DFT results

ZnInAlS4 (space group P21/m, No. 11) was studied in r2SCAN+rVV10, where its unit-cell volume equals 298.3 Å³ and its number of formula units Z equals 2.